Computed values

* LiLaW2O8 (space group I-4): PBEsol cell volume 315.7 Å³, number of formula units Z 2
* rhombohedral Y2GeCl2 (space group R-3m): r²SCAN+D4 volume of the unit cell (hexagonal axes) 400.5 Å³, number of atoms in the cell 15, volume per atom 26.70 Å³